DFT results

- La3Rh4Si4 [Immm]: r2SCAN spectral reflectance R(λ) at 450 nm 45 %, spectral reflectance R(λ) at 550 nm 41 %, spectral reflectance R(λ) at 633 nm 49 %, spectral reflectance R(λ) at 650 nm 52 %
- BaTe3 (barium tritelluride) [P-42_1m]: r2SCAN+rVV10 298 K rms displacement ⟨u_c²⟩^(1/2) of barium atoms 0.109 Å, u_rms,⊥c(Ba, 298 K) 0.145 Å, 298 K rms displacement ⟨u_c²⟩^(1/2) of tellurium atoms 0.125 Å, u_rms,⊥c(Te, 298 K) 0.117 Å
- Sc4SnC2Bi [P-6m2]: r2SCAN CIELAB lightness 78, a* value 0.00, b* 9, chroma C* 9
- Ge3S4Se2 [P3m1]: SOGGA11 (remark: doubtful: it includes the strain energy of another functional's geometry) E_form -0.08 eV atom⁻¹